Simulation summary

Within r²SCAN, Sc3Mg2Zr3 (space group Immm) is found to have an E_hull of 47 meV atom⁻¹, a cohesive energy per atom of 4.06 eV atom⁻¹, an electronic density of states at the Fermi level N(EF) of 0.60 per eV per atom, a Sommerfeld constant without mass enhancement of 11.28 mJ/(mol K²) and a crystal density of 4.04 g cm⁻³.
perovskite CaHfO₃ was studied in r²SCAN, where its entropy of lattice vibrations at 50 K equals 6.0 J/(mol K), its entropy of lattice vibrations at 100 K equals 26.0 J/(mol K), its entropy of lattice vibrations at 200 K equals 69.5 J/(mol K), its entropy of lattice vibrations at 298 K equals 106.0 J/(mol K), its entropy of lattice vibrations at 600 K equals 182.5 J/(mol K) and its entropy of lattice vibrations at 1000 K equals 244.0 J/(mol K). In experiments on it, the standard entropy is 100.5 J/(mol K) (298 K).
Within r²SCAN, AgCu3F7 (space group P-1) is found to have an entropy of lattice vibrations at 50 K of 37 J/(mol K), an entropy of lattice vibrations at 100 K of 103 J/(mol K), an entropy of lattice vibrations at 200 K of 222 J/(mol K), an entropy of lattice vibrations at 298 K of 311 J/(mol K), an entropy of lattice vibrations at 600 K of 490 J/(mol K) and an entropy of lattice vibrations at 1000 K of 626 J/(mol K).
Within r²SCAN, orthorhombic Sr₇Pd₂Ag₂ (space group Imm2) is found to have an E_hull of 42 meV atom⁻¹, a cohesive energy per atom of 2.73 eV atom⁻¹, an electronic density of states at the Fermi level N(EF) of 0.56 per eV per atom, a Sommerfeld constant without mass enhancement of 14.4 mJ/(mol K²) and a crystal density of 4.52 g cm⁻³.
Within r2SCAN+rVV10, monoclinic KNiNpSe₃ (space group P2₁/m) is found to have an E_hull of 43 meV atom⁻¹, a cohesive energy per atom of 4.42 eV atom⁻¹, an electronic density of states at the Fermi level N(EF) of 0.26 per eV per atom, a Sommerfeld constant without mass enhancement of 3.72 mJ/(mol K²), a crystal density of 5.77 g cm⁻³ and a ΔEf with SOC of -1.263 eV atom⁻¹.
cubic Ho (space group Fm3̄m) was studied in r²SCAN, where its electronic density of states at the Fermi level N(EF) equals 1.36 per eV per atom, its Sommerfeld constant without mass enhancement equals 3.20 mJ/(mol K²) and its crystal density equals 8.86 g cm⁻³. In the lab, Ho (P63/mmc) shows a Sommerfeld coefficient of 2.1 mJ/(mol K²) and a density of 8795 kg/m³ (298 K).
Within r²SCAN, tetragonal Pt₁₂In₃Ga (space group P4/mmm) is found to have an E_hull of 8 meV atom⁻¹, a cohesive energy per atom of 5.32 eV atom⁻¹, an electronic density of states at the Fermi level N(EF) of 0.76 per eV per atom, a Sommerfeld constant without mass enhancement of 28.8 mJ/(mol K²), a crystal density of 18.02 g cm⁻³ and a ΔEf with SOC of -0.406 eV atom⁻¹.
orthorhombic Li₄GeO₄ (space group Cmcm) was studied in r2SCAN, quasi-harmonic to first order, at constant pressure, with the electrons' part, if any, where its heat capacity at constant pressure at 300 K (r2SCAN) equals 162.0 J/(mol K).
Within PET-OMAD-S (machine-learned potential), AgCu2Pt (space group P-6m2) is found to have a S at 298.15 K of 151.68 J/(mol K).
Within r2SCAN+rVV10, Ba2CuAsP (space group Cmc21) is found to have an E_hull of 112 meV atom⁻¹, a cohesive energy per atom of 3.99 eV atom⁻¹, an electronic density of states at the Fermi level N(EF) of 0.52 per eV per atom, a Sommerfeld constant without mass enhancement of 6.15 mJ/(mol K²) and a crystal density of 5.06 g cm⁻³.
Within r²SCAN, Ti5CrGa2 (space group P-4m2) is found to have an E_hull of 63 meV atom⁻¹, a cohesive energy per atom of 4.36 eV atom⁻¹, an electronic density of states at the Fermi level N(EF) of 0.89 per eV per atom, a Sommerfeld constant without mass enhancement of 16.80 mJ/(mol K²) and a crystal density of 5.64 g cm⁻³.
tetragonal Cu₂MgInS₄ (space group I4̄2m) was studied in r²SCAN, where its E_hull equals 49 meV atom⁻¹, its cohesive energy per atom equals 3.74 eV atom⁻¹, its electronic density of states at the Fermi level N(EF) equals 0.65 per eV per atom, its Sommerfeld constant without mass enhancement equals 12.16 mJ/(mol K²) and its crystal density equals 3.97 g cm⁻³.
Within r²SCAN, orthorhombic Rh₂B (space group Pnnm) is found to have an E_hull of 19 meV atom⁻¹, a cohesive energy per atom of 5.99 eV atom⁻¹, an electronic density of states at the Fermi level N(EF) of 0.74 per eV per atom, a Sommerfeld constant without mass enhancement of 5.25 mJ/(mol K²) and a crystal density of 10.05 g cm⁻³.
Within PBEsol+DMFT, tetragonal Hf₂NbSb (space group P4/mmm) is found to have a coefficient of the T-linear term in the electronic heat capacity of 5.948 mJ/(mol K²).
Within r²SCAN, tetragonal Np₂Be₄AlSi₃ (space group P4̄m2) is found to have a cohesive energy per atom of 4.50 eV atom⁻¹, an electronic density of states at the Fermi level N(EF) of 0.29 per eV per atom, a Sommerfeld constant without mass enhancement of 6.9 mJ/(mol K²), a crystal density of 7.02 g cm⁻³ and a ΔEf with SOC of -0.336 eV atom⁻¹.
Within r²SCAN, hexagonal YRh₆As₄ (space group P6̄m2) is found to have an E_hull of 6 meV atom⁻¹, a cohesive energy per atom of 5.14 eV atom⁻¹, an electronic density of states at the Fermi level N(EF) of 0.49 per eV per atom, a Sommerfeld constant without mass enhancement of 12.6 mJ/(mol K²) and a crystal density of 9.77 g cm⁻³.
Within PBEsol+DMFT, trigonal ZrW₂Mo₃N₆ (space group P312) is found to have a coefficient of the T-linear term in the electronic heat capacity of 13.63 mJ/(mol K²).
orthorhombic Sr₂Lu₂O₅ (space group Pbam) was studied in PET-MAD, harmonic, at constant volume, on a structure that the potential relaxed and DFT didn't, where its harmonic vibrational heat capacity at T = 298 K using a machine-learning force field (MLFF) equals 191.7 J/(mol K).
Within r²SCAN, the NiSn-based alloy with site fractions of 3/10 Co on the Ni sublattice and 1/10 Ga on the Sn sublattice (remark: it fails the test of stability) is found to have a ΔV/V on formation from the elements of -9.87 %, a formation enthalpy of -0.162 eV/atom and an E(compound) − E(competing phases) of 0.056 eV/atom.
Within r²SCAN, K3AgCd2F9 (space group P-3m1) is found to have an E_hull of 47 meV atom⁻¹, a cohesive energy per atom of 3.47 eV atom⁻¹, an electronic density of states at the Fermi level N(EF) of 0.18 per eV per atom, a Sommerfeld constant without mass enhancement of 6.1 mJ/(mol K²) and a crystal density of 4.11 g cm⁻³.
Cr2Mn5N2 (space group C2/m) was studied in r²SCAN, where its E_hull equals 76 meV atom⁻¹, its cohesive energy per atom equals 3.94 eV atom⁻¹, its electronic density of states at the Fermi level N(EF) equals 0.54 per eV per atom, its Sommerfeld constant without mass enhancement equals 11.52 mJ/(mol K²) and its crystal density equals 6.10 g cm⁻³.
Within r²SCAN, Ba3TiIr2O9 (space group P63/mmc) is found to have an E_hull of 0.0 meV atom⁻¹, a cohesive energy per atom of 5.75 eV atom⁻¹, an electronic density of states at the Fermi level N(EF) of 0.26 per eV per atom, a Sommerfeld constant without mass enhancement of 9.2 mJ/(mol K²), a crystal density of 8.16 g cm⁻³ and a ΔEf with SOC of -2.397 eV atom⁻¹.
Within r²SCAN, SrCuP2O7 (space group P21/c) is found to have an entropy of lattice vibrations at 50 K of 13 J/(mol K), an entropy of lattice vibrations at 100 K of 51 J/(mol K), an entropy of lattice vibrations at 200 K of 129 J/(mol K), an entropy of lattice vibrations at 298 K of 194 J/(mol K), an entropy of lattice vibrations at 600 K of 342 J/(mol K) and an entropy of lattice vibrations at 1000 K of 470 J/(mol K).
trigonal CrV₂MoN₄ (space group P3̄m1) was studied in PBEsol+DMFT, where its coefficient of the T-linear term in the electronic heat capacity equals 10.232 mJ/(mol K²).
Within PBEsol+DMFT, tetragonal Zr₃Ti₂Ag(110) (space group P4/mmm) (4.3 Å film) is found to have a coefficient of the T-linear term in the electronic heat capacity of 12.204 mJ/(mol K²).
Within r²SCAN, tetragonal Ga₂S₂Te (space group I4₁md) is found to have a linear CTE α_avg (300 K) of 8.747 10⁻⁶/K, a Grüneisen coefficient at a temperature of 300 K of 0.556, a CP(T = 300 K) of 114.15 J/(mol K) and a S at 298.15 K of 165.50 J/(mol K).
Within PBEsol+DMFT, VReS3Te (space group P3m1) (on the lattice of MoReS3Te) is found to have a coefficient of the T-linear term in the electronic heat capacity of 18.210 mJ/(mol K²).
tetragonal TaSn₂ (space group I4/mcm) was studied in r²SCAN, where its E_hull equals 81 meV atom⁻¹, its cohesive energy per atom equals 4.78 eV atom⁻¹, its electronic density of states at the Fermi level N(EF) equals 0.59 per eV per atom, its Sommerfeld constant without mass enhancement equals 4.20 mJ/(mol K²), its crystal density equals 10.39 g cm⁻³ and its ΔEf with SOC equals 0.041 eV atom⁻¹.
monoclinic CoSe₂ (space group C2/m) was studied in PBEsol+DMFT, where its coefficient of the T-linear term in the electronic heat capacity equals 2.886 mJ/(mol K²). As measured, CoSe2 (pyrite, Pa-3) has a Sommerfeld coefficient of 18 mJ/(mol K²) (single crystal).
tetragonal MgPd₁₄Sb (space group P4/mmm) was studied in r²SCAN, where its E_hull equals 13 meV atom⁻¹, its cohesive energy per atom equals 4.09 eV atom⁻¹, its electronic density of states at the Fermi level N(EF) equals 1.04 per eV per atom, its Sommerfeld constant without mass enhancement equals 39.4 mJ/(mol K²), its crystal density equals 11.13 g cm⁻³ and its ΔEf with SOC equals -0.237 eV atom⁻¹.
Within r²SCAN, CsCl-type ErMg is found to have an E_hull of 0.0 meV atom⁻¹, an electronic density of states at the Fermi level N(EF) of 1.15 per eV per atom, a Sommerfeld constant without mass enhancement of 5.44 mJ/(mol K²) and a crystal density of 5.98 g cm⁻³.
Within r²SCAN, orthorhombic FeAl (space group Cmmm) is found to have an E_hull of 16 meV atom⁻¹, a cohesive energy per atom of 4.36 eV atom⁻¹, an electronic density of states at the Fermi level N(EF) of 0.32 per eV per atom, a Sommerfeld constant without mass enhancement of 1.48 mJ/(mol K²) and a crystal density of 5.39 g cm⁻³. As measured, FeAl (Pm-3m) has a density of 5.56 g/cm³.